Calculated properties

Calculations on LaYV2O8(100) surface (I-4m2) (outermost layer 2 O, subsurface LaYV2O4, from the bulk band edges) with HSE06 yield an E_vac − E_CBM of 3.95 eV.
With r²SCAN, we obtain for the (110) surface of Ca3Ga2N4 (C2/c) (ending in Ca over N, from the bulk band edges) an E_vac − E_CBM of 0.33 eV.
With LDA, we obtain for a 2D sheet of Sb6S4Se2Te3 (Cm) (1L) (remark: doubtful) an E_vac − E_CBM of 4.71 eV.
With HSE06, we obtain for the (001) surface of orthorhombic SrSnO3 (Pnma) (ending in 2 O over O, from the bulk band edges) an E_vac − E_CBM of 3.86 eV.
Calculations on Rb2LiDyBr6(100) surface (Fm-3m) (outermost layer half a plane of Rb2Br2, subsurface LiDyBr4, from the bulk band edges) with r2SCAN+rVV10 (remark: 4f levels left out) yield an E_vac − E_CBM of 1.54 eV.
Calculations on the (100) surface of AgTaO(SeO3)2 (Cmcm) (ending in Se over O, from the bulk band edges) with HSE06 yield an E_vac − E_CBM of 2.16 eV.
With r²SCAN, we obtain for BaSnNb2O8(100) surface (C2/m) (9.0 Å thick film) an E_vac − E_CBM of 4.30 eV.
Calculations on cubic calcium nitride(110) surface (outermost layer Ca2N, subsurface Ca2N2, from the bulk band edges) with r²SCAN yield an E_vac − E_CBM of 1.53 eV.
Calculations on Y7ScO12(110) surface (C2/c) (outermost layer Y, subsurface Y2O3, from the bulk band edges) with HSE06 yield an E_vac − E_CBM of 0.04 eV.
Calculations on a (100)-oriented surface of Na2UO4 (sodium monouranate) (Pbam) (5.7 Å thick film) with HISS+SOC yield an E_vac − E_CBM of 2.23 eV.
With r²SCAN, we obtain for MgCdZn2Te4(11-20) surface (P3m1) (6.6 Å thick film) an E_vac − E_CBM of 3.26 eV.
Calculations on a (11-20)-oriented surface of KOsF6 (potassium hexafluoroosmate(V)) (R-3) (7.5 Å thick film) with HSE06 yield an E_vac − E_CBM of 5.43 eV.
Calculations on a (110)-oriented surface of ZnAl2S4 (zinc thioaluminate) (I-4) (outermost layer half a plane of AlS2, subsurface ZnAlS2, from the bulk band edges) with r²SCAN yield an E_vac − E_CBM of 3.84 eV.
With HSE06, we obtain for the (001) surface of InWO4 (P21/c) (ending in O over O and InW, from the bulk band edges) an E_vac − E_CBM of 4.26 eV.
Calculations on Sr3ZnCoO6(001) surface (C2/c) (outermost layer O, subsurface SrZn, from the bulk band edges) with r2SCAN+U yield an E_vac − E_CBM of 2.86 eV.
Calculations on MgZnO2(11-20) surface (P3m1) (outermost layer MgZnO2, subsurface MgZnO2, from the bulk band edges) with r²SCAN yield an E_vac − E_CBM of 3.11 eV.
With r²SCAN, we obtain for a (100)-oriented surface of BaSrNb4O12 (SBN50) (P4/mmm) (outermost layer half a plane of O, subsurface BaNb2O2, from the bulk band edges) an E_vac − E_CBM of 4.75 eV.
Calculations on the (001) surface of Ba2Ag2NiO2Se2 (I4/mmm) (ending in half a plane of Se over 2 Ag, from the bulk band edges) with HSE06 yield an E_vac − E_CBM of 4.91 eV.
Calculations on HgCd2SeS2(110) surface (Cmc2_1) (outermost layer HgCdSeS, subsurface Cd2S2, from the bulk band edges) with r2SCAN+rVV10 yield an E_vac − E_CBM of 5.16 eV.
With HSE06, we obtain for Na2CuF4(11-1) surface (P2_1/c) (outermost layer NaF, subsurface F, F, NaF and 2 Cu, from the bulk band edges) an E_vac − E_CBM of 2.58 eV.
With r2SCAN+U, we obtain for Ba3VO5(110) surface (I4/mcm) (outermost layer Ba, subsurface Ba2O2, from the bulk band edges) an E_vac − E_CBM of 2.42 eV.
With optPBE-vdW, we obtain for a sheet of Sn2PtSe6 (C2/m) (1 layer) an E_vac − E_CBM of 4.82 eV.
Calculations on BaFe2(PO4)2(001) surface (P1) (outermost layer Fe, subsurface 3 O, from the bulk band edges) with HSE06 yield an E_vac − E_CBM of 2.00 eV.
Calculations on tetragonal barium tungstate(001) surface (outermost layer 2 O, subsurface BaW, from the bulk band edges) with HSE06 yield an E_vac − E_CBM of 1.77 eV.
Calculations on AgPtGaO4(101) surface (Imma) (outermost layer Ga, subsurface Ag, from the bulk band edges) with HSE06 yield an E_vac − E_CBM of 3.72 eV.
Calculations on the (0001) surface of La5Si3O13 (P63/m) (ending in La over 3 O, from the bulk band edges) with r²SCAN yield an E_vac − E_CBM of 2.01 eV.
Calculations on a (111)-oriented surface of Cs2HfI6 (cesium hafnium iodide) (Fm-3m) (outermost layer CsI3, subsurface Hf, from the bulk band edges) with HSE06 yield an E_vac − E_CBM of 3.06 eV.
With HSE06, we obtain for SrAg2SiSe4(010) surface (I222) (outermost layer 2 Se, subsurface SrAg2Si, from the bulk band edges) an E_vac − E_CBM of 3.95 eV.
Calculations on a (110)-oriented surface of SbPS4 (antimony thiophosphate) (C222_1) (10.9 Å thick film) with TASK (remark: doubtful: the cells may differ in a second way, such as a distortion that only some of them made, so their differences needn't come from the stated change) yield an E_vac − E_CBM of 3.56 eV.
With r²SCAN, we obtain for the (110) surface of NaBa2O6I (Fm-3m) (5.9 Å film) an E_vac − E_CBM of 2.69 eV.
Calculations on InAl2B2As5(11-20) surface (R3m) (5.7 Å thick film) with PBEsol yield an E_vac − E_CBM of 4.29 eV.
With PBEsol, we obtain for Na4GaI5(010) surface (C2/m) (9.1 Å thick film) an E_vac − E_CBM of 2.17 eV.